Simulation summary

Task: estimate the DFT-r2SCAN result for Ba7H12At2 in P-6.
Answer: formation energy -0.82 eV atom⁻¹

Q: What does DFT-r2SCAN give for MoTc2C2 in #194?
A: The formation energy is -0.09 eV atom⁻¹.

Q: What does DFT-r2SCAN give for Ho6WN6F6 in #148?
A: The formation energy is -2.71 eV atom⁻¹.

Task: estimate the DFT-r2SCAN result for K2Mn3S4 in #13.
Answer: formation energy -1.30 eV atom⁻¹

Task: estimate the DFT (LDA) result for LaSH in #187.
Answer: formation energy -1.74 eV atom⁻¹

Task: estimate the r2SCAN+rVV10 result for TeSe in #12.
Answer: formation energy 0.12 eV atom⁻¹

Task: estimate the DFT-r2SCAN result for CuSnSeS2 in #12 (remark: doubtful: it includes the strain energy of another functional's geometry).
Answer: formation energy -0.28 eV atom⁻¹

Task: estimate the DFT-r2SCAN result for Ru2Si in #12.
Answer: formation energy -0.38 eV atom⁻¹

Task: estimate the DFT-r2SCAN result for In11S16 in #115.
Answer: formation energy -0.74 eV atom⁻¹

Q: What does r2SCAN+rVV10 give for C4H14Cl2NO8Sm in #4?
A: The formation energy is -1.13 eV atom⁻¹.

Q: What does r2SCAN+rVV10 give for C32H20N4 in P-1?
A: The formation energy is 0.08 eV atom⁻¹.

Task: estimate the r2SCAN+rVV10 result for AsPO4 in #11.
Answer: formation energy -1.89 eV atom⁻¹

Task: estimate the r2SCAN+rVV10 result for Hf2WTe2 in I4/mmm.
Answer: formation energy -0.52 eV atom⁻¹

Q: What does TM give for MoSiSb in #107?
A: The formation energy is -0.13 eV atom⁻¹.

Task: estimate the r2SCAN+rVV10 result for C6H15N3O10P2 in #4.
Answer: formation energy -0.94 eV atom⁻¹

Task: estimate the DFT-r2SCAN result for NiTe2 (nickel ditelluride) in #205.
Answer: formation energy -0.16 eV atom⁻¹
In the lab, NiTe2 (P-3m1) shows a formation enthalpy of -21 kcal/mol (298 K).